Computed values

At the r2SCAN level, Cd₅ZnSSe₅ [No. 8] ([010] axis strained uniaxially by +2.4%) shows a directionally averaged hole effective mass (harmonic mean) of 0.284 m_e, an energy difference ΔE with respect to the unstrained lattice of 2.125 meV/atom and an axial stress under uniaxial loading (tensile positive) of 1.105 GPa.
At the PBEsol level, LaYO3 [P3m1] (at 1.5 GPa) (remark: doubtful) shows a directionally averaged hole effective mass (harmonic mean) of 1.117 m_e.
According to PBE, CaTlAlN₂ [No. 8] (remark: doubtful) has a directionally averaged hole effective mass (harmonic mean) of 1.460 m_e.
At the PBE level, NaCl-type SrSe ([110] axis strained uniaxially by -2.4%) shows a directionally averaged hole effective mass (harmonic mean) of 0.415 m_e.
At the PBE level, SnSiO4 [C2] shows a directionally averaged hole effective mass (harmonic mean) of 2.035 m_e, a shear modulus (VRH average) of 15.58 GPa, a modulus of elasticity (Hill average) of 39.12 GPa, a Poisson's ratio (Voigt–Reuss–Hill average) of 0.256 and a polycrystalline longitudinal sound velocity of 3.870 km/s.
At the PBE level, MgCN₂ [No. 166] ((0001) in-plane biaxial strain of +1.2%) shows a directionally averaged hole effective mass (harmonic mean) of 1.270 m_e, an energy difference ΔE with respect to the unstrained lattice of 1.639 meV/atom and a mean biaxial stress (tension positive) of 1.851 GPa.
At the PBEsol level, matlockite (PbFCl) [P4/nmm] (remark: doubtful) shows a directionally averaged hole effective mass (harmonic mean) of 0.912 m_e.
At the LDA level, BaSb₂O₆ [No. 162] (remark: doubtful) shows a directionally averaged hole effective mass (harmonic mean) of 2.440 m_e.
At the PBEsol level, Ba₂PbZn₃O₆ [No. 5] (remark: doubtful) shows a directionally averaged hole effective mass (harmonic mean) of 1.850 m_e.
According to r2SCAN, rocksalt CsF [No. 225] (external pressure of 4 GPa) has a directionally averaged hole effective mass (harmonic mean) of 1.585 m_e.
At the r2SCAN level, Sc₅InN₆ [No. 65] ((100)-plane biaxial strain: +2%, cell clamped out of plane) (remark: doubtful) shows a directionally averaged hole effective mass (harmonic mean) of 0.369 m_e and an energy difference ΔE with respect to the unstrained lattice of 12.96 meV/atom.
According to PBEsol, wurtzite BAs has a directionally averaged hole effective mass (harmonic mean) of 0.296 m_e, a shear modulus (VRH average) of 129.7 GPa, a modulus of elasticity (Hill average) of 297.9 GPa, a C11 of 332.3 GPa and a C12 of 59.17 GPa. Experiment gives BAs (cubic, F-43m) a shear modulus of 128 GPa and a Young's modulus of 388 GPa (single crystal).
According to PBE+D3(BJ), rocksalt KI has a directionally averaged hole effective mass (harmonic mean) of 1.014 m_e.
According to GLLB-SC, fluorite CdF₂ [No. 225] (external pressure of 5 GPa) has a directionally averaged hole effective mass (harmonic mean) of 1.071 m_e.
According to PBE, c-BN ((110) in-plane biaxial strain of -2%) has a directionally averaged hole effective mass (harmonic mean) of 0.519 m_e, an energy difference ΔE with respect to the unstrained lattice of 15.40 meV/atom and a mean biaxial stress (tension positive) of -21.43 GPa.
At the PBE level, CaMgGe₂O₆ [No. 148] (remark: doubtful) shows a directionally averaged hole effective mass (harmonic mean) of 8.082 m_e.
According to GLLB-SC, AlSb ([111] axis strained uniaxially by +2.25%) has a directionally averaged hole effective mass (harmonic mean) of 0.216 m_e. As measured, unstrained AlSb (zincblende, F-43m) has a hole mass of 0.4 m_e (300 K).
According to PBEsol, NaCl-type BaTe ((110)-plane biaxial strain: +2%, cell clamped out of plane) has a directionally averaged hole effective mass (harmonic mean) of 0.376 m_e, an energy difference ΔE with respect to the unstrained lattice of 7.129 meV/atom and a mean biaxial stress (tension positive) of 1.370 GPa.
According to r2SCAN+D3(BJ), ordered MoSe₁.₇₅Te₀.₂₅ [No. 8] has a directionally averaged hole effective mass (harmonic mean) of 0.999 m_e.
According to r2SCAN, β-SiC has a directionally averaged hole effective mass (harmonic mean) of 0.478 m_e. Experimentally, SiC (F-43m) has a hole mass of 0.45 m_e (3C).
According to GFN1-xTB (tight binding), ordered Sn₀.₁₂₅Si₀.₈₇₅C [No. 156] has a directionally averaged hole effective mass (harmonic mean) of 1.240 m_e, a shear modulus (VRH average) of 125.9 GPa, a modulus of elasticity (Hill average) of 312.5 GPa, a C11 of 396.9 GPa and a C12 of 126.9 GPa.
According to PBEsol, GaAlAsSb [No. 156] (remark: doubtful: the gap is so narrow that the bands may be inverted) has a directionally averaged hole effective mass (harmonic mean) of 0.126 m_e.
At the PBEsol level, rocksalt CaTe [No. 225] (external pressure of 1 GPa) shows a directionally averaged hole effective mass (harmonic mean) of 0.297 m_e, a shear modulus (VRH average) of 26.95 GPa, a modulus of elasticity (Hill average) of 67.34 GPa, a C11 of 105.0 GPa and a C12 of 14.60 GPa.
At the PBEsol level, c-BP ((110)-plane biaxial strain: +1.5%, cell clamped out of plane) shows a directionally averaged hole effective mass (harmonic mean) of 0.278 m_e, an energy difference ΔE with respect to the unstrained lattice of 7.077 meV/atom and a mean biaxial stress (tension positive) of 6.414 GPa.
At the AM05 level, cubic Li₂S ((111) in-plane biaxial strain of +1.2%) shows a directionally averaged hole effective mass (harmonic mean) of 0.727 m_e, an energy difference ΔE with respect to the unstrained lattice of 1.256 meV/atom and a mean biaxial stress (tension positive) of 1.061 GPa.
At the PBEsol+D3 level, LiPN2 [I-42d] shows a directionally averaged hole effective mass (harmonic mean) of 1.211 m_e.
At the PBEsol level, TiSiC₂ [No. 115] shows a directionally averaged hole effective mass (harmonic mean) of 1.192 m_e, a shear modulus (VRH average) of 57.15 GPa, a modulus of elasticity (Hill average) of 155.9 GPa, a C11 of 360.1 GPa and a C12 of 67.40 GPa.
According to PBE, ordered Zr₀.₇₅Ti₀.₂₅O₂ [No. 121] ((001) in-plane biaxial strain of -0.75%) has a directionally averaged hole effective mass (harmonic mean) of 1.692 m_e, an energy difference ΔE with respect to the unstrained lattice of 1.913 meV/atom and a mean biaxial stress (tension positive) of -3.620 GPa.
According to PBEsol, YScAl₂N₄ [No. 166] has a directionally averaged hole effective mass (harmonic mean) of 0.450 m_e, a shear modulus (VRH average) of 127.9 GPa, a modulus of elasticity (Hill average) of 319.9 GPa, a C11 of 403.1 GPa and a C12 of 133.6 GPa.
At the LDA level, tetragonal perovskite PbTiO₃ (external pressure of 15 GPa) (remark: doubtful) shows a directionally averaged hole effective mass (harmonic mean) of 0.376 m_e.
At the LDA level, Cs₃Br₂Cl [No. 164] shows a directionally averaged hole effective mass (harmonic mean) of 0.974 m_e, a shear modulus (VRH average) of 12.42 GPa, a modulus of elasticity (Hill average) of 31.44 GPa, a maximum zone-centre vibrational frequency of the computational cell of 104.8 cm^-1, a ΔH_mix relative to CsCl (Pm3̄m) and CsBr (Pm3̄m) of 7.078 meV/atom and a Poisson's ratio (Voigt–Reuss–Hill average) of 0.266.
According to PBEsol, anatase TiO2 [I41/amd] has a directionally averaged hole effective mass (harmonic mean) of 1.401 m_e, a shear modulus (VRH average) of 57.14 GPa, a modulus of elasticity (Hill average) of 155.8 GPa, a C11 of 357.9 GPa and a C12 of 153.7 GPa. Experiment gives TiO2 (I41/amd) a hole mass of 0.8 m_e (anatase). Experiment gives TiO2 (rutile, P42/mnm) a shear modulus of 113.1 GPa. Experiment gives TiO2 (tetragonal) a Young's modulus of 287 GPa (polycrystal, 293 K).